First-principles data

crystal & symmetry & method & magnetic moment per formula unit [μB] \\
\hline
La$_2$O & P4/mmm & r2SCAN+rVV10 & 0.00 \\